Calculated properties

* dithallium tritelluride (Tl<sub>2</sub>Te<sub>3</sub>) (C2/c): r2SCAN+rVV10 C46 2.3 GPa
* MoSb (P4/nmm): r2SCAN+rVV10 C11 183 GPa, C12 24.6 GPa, C13 34.1 GPa, C33 91.4 GPa, C44 18.3 GPa, C66 73.5 GPa
* Ga<sub>2</sub>LaPd<sub>4</sub>Y<sub>2</sub> (C2/m): r2SCAN meta-GGA C44 39.2 GPa, C55 25.2 GPa, C66 21.7 GPa, C15 -6.0 GPa, C25 -1.9 GPa, C35 7.1 GPa
* AlGa<sub>8</sub>Zn<sub>2</sub> (C2/m): r2SCAN meta-GGA (remark: elastically unstable) C11 101 GPa, C12 42.5 GPa, C13 53.6 GPa, C22 73.4 GPa, C23 43.1 GPa, C33 86.4 GPa